Crystal  Space group  Case  Functional  Remark  Result
Zr4In5  I4/mmm  -  r²SCAN with the coupling to phonons  -  r2SCAN electronic specific heat coefficient γ, including any spin-orbit correction 32.57 mJ/(mol K²)
GeMg₂Te₄  #62  -  r²SCAN+rVV10  -  energy above hull (E_hull) 26 meV atom⁻¹; crystal binding energy relative to isolated atoms 3.12 eV atom⁻¹; theoretical density 4.95 g/cc; formation energy with SOC -0.589 eV atom⁻¹
InLa₆Sb₂Te₃  #12  Mössbauer signal from 121Sb nuclei  r²SCAN+rVV10  -  antimony isomer shift referenced to InSb 1.17 mm/s; electric quadrupole interaction parameter eQV_zz for antimony -0.86 mm/s; Sb-site V_zz 1.96 ×10²¹ V/m²; asymmetry parameter of the electric field gradient at Sb 0.06
K₄MnMo₄O₁₅  #147  T = 300 K  r²SCAN+U  -  3rd-order/2nd-order force ratio in percent for thermal displacements with classical statistics 15; four-phonon percentage of the total scattering rate of heat-carrying phonons 16; percentage of lattice thermal conductivity from wave-like tunnelling 46
Mg₆RuTe₂  #189  -  r2SCAN  -  on-site magnetic moment m_Ru 0.33 Bohr magnetons
AgAuK₂Te₂  #187  T = 300 K  r²SCAN+rVV10  -  lattice contribution to the thermal conductivity parallel to a 1.4 W m-1 K-1; κ_lat (b axis) 1.4 W m-1 K-1; c-axis lattice thermal conductivity 0.58 W m-1 K-1
LaMgZn2Si2  P-3m1  -  r2SCAN  -  shear modulus μ 37.5 GPa; modulus of elasticity in tension 96.9 GPa; Poisson ratio 0.29; theoretical density 5.07 g/cc; hydrostatic bulk modulus 77.3 GPa; universal anisotropy factor A_U 1.3
Zn2Ga2Ti2O9  C2/m  no spin  r²SCAN+U  -  calculated E_g 2.27 eV
Cr₂GaHf₃N  #227  double counting: fixed, bands: r2scan, kelvin: 600  r²SCAN+DMFT at 600 K with a fixed double counting  -  magnetic-ion share of the DMFT DOS at the gap edge where that share is smaller (0 if gapless or if a wide band sets the gap) 0.00 %
As₅PZn₈  #216  -  r2SCAN  -  Zn–P nearest-neighbor distance 2.32 Å; Zn–As nearest-neighbor distance 2.40 Å
Y3ScO6  Ia-3  (201) surface, ending in Y over YO2  r2SCAN  -  Y surface-atom displacement along the outward normal, referenced to the slab center -0.03 Å
glassy Ti₇₀Zr₂₂Cu₈ (at.%)  -  -  r2SCAN  a learned potential made the glass  harmonic lattice specific heat C_V at 500 K 0.416 J/(g K); harmonic lattice specific heat C_V at 600 K 0.419 J/(g K)
In₄PSb₃  #160  -4.5% biaxial strain parallel to (0001)  r²SCAN+SOC  -  calculated E_g 0.00 eV
In₁₀NiS₁₀  #55  -  r²SCAN shifted to the HSE06 gap  -  calculated blueshift of the absorption onset from the bandgap 0.03 eV; lowest photon energy with direct absorption coefficient α_dir ≥ 10 μm⁻¹ 2.15 eV; absorption coefficient at 589 nm from direct transitions 7.1 per μm; ideal PCE at 0.5 μm absorber thickness (direct transitions only) 6.1 %
SrPt5Ga3  Cmcm  -  r2SCAN  -  ε″ (interband, 3 eV) 11; ε″ (interband, 5 eV) 4.9
GaIrV  #107  -  HSE03  -  density of states N(E) averaged over approximately E_F ± 0.2 eV 0.554 states/eV per atom; mean Fermi velocity ⟨v_F⟩ 4.120 10⁵ m/s
ClF₆Np₂  #71  -  r²SCAN+U  -  reflectance at a wavelength of 450 nm 8 %; reflectance at a wavelength of 550 nm 8 %; reflectance at a wavelength of 633 nm 7 %; reflectance at a wavelength of 650 nm 7 %
Ag₂GeMgSe₄  #121  -  PBEsol  -  lowest zone-centre optic mode frequency (negative when imaginary) 31.37 cm⁻¹
(Al₂O₃)₀.₅₃₈(ZrO₂)₀.₁₈₅(BaO)₀.₁₆₉(SiO₂)₀.₁₀₈ glass  -  -  r²SCAN+rVV10  a learned potential made the glass  electronic dielectric constant ε_el 3.00; static dielectric constant (electronic + ionic) 10.2
Ba2Cu(BO3)2  C2/m  at 600 K  r2SCAN  -  lattice thermal conductivity κ_L 1.7 W m-1 K-1; lattice thermal conductivity κ_l in the absence of isotopic disorder 1.7 W m-1 K-1; κ_lat (grain size 100 nm) 1.5 W m-1 K-1; lattice thermal diffusivity α_L 0.65 mm²/s; volumetric heat capacity at constant volume 2.65 MJ/(m³ K); anharmonic linewidth/frequency (heat-capacity-weighted, %) 6.3
AsIn₂P  #115  mobile holes (h⁺)  HSE06 with spin–orbit coupling  -  Seebeck coefficient (1e+18 cm⁻³ doping, 300 K) 452 μV K⁻¹; Seebeck coefficient (1e+19 cm⁻³ doping, 300 K) 262 μV K⁻¹; Seebeck coefficient (1e+20 cm⁻³ doping, 300 K) 111 μV K⁻¹; Seebeck coefficient (1e+21 cm⁻³ doping, 300 K) 42 μV K⁻¹
Au₃Ni  #123  -3% biaxial strain parallel to (001)  EAM (force field)  -  lowest zone-centre optic mode frequency (negative when imaginary) 59.52 cm⁻¹
Ge₄O₉Sr  #5  keeping the CaGe₄O₉ lattice  r2SCAN  -  static dielectric constant κ 11.2
HfSiTa  #189  -  LDA  -  calculated E_g 0.00 eV